Simulation summary

V<sub>3</sub>PtN (space group Pmmm) by GGA-PBEsol => Debye characteristic temperature from elastic data 509.4 K
ZrPtZn2 (space group Cmcm) by GGA-PBEsol => Debye characteristic temperature from elastic data 302.9 K
Pt<sub>4</sub>AgTi<sub>4</sub>Cu (space group Pmm2) by EAM (force field) => Debye characteristic temperature from elastic data 240.5 K
CsYTe2 (space group P-3m1) by GGA-PBEsol => Debye characteristic temperature from elastic data 173.6 K
HgTlAs<sub>3</sub>O<sub>6</sub> (space group R3) by GGA-PBEsol => Debye characteristic temperature from elastic data 170.3 K
NbMoN<sub>2</sub> (space group P-6m2) by optB88-vdW => Debye characteristic temperature from elastic data 699.5 K
LiIr<sub>2</sub>Sn<sub>2</sub> (space group Pmmn) by MACE-MPA-0 (machine-learned potential) => Debye characteristic temperature from elastic data 234.1 K